Computed values

NbTi₅Sb₂ in P4̄m2
functional: r²SCAN
magnon bandwidth: 344 meV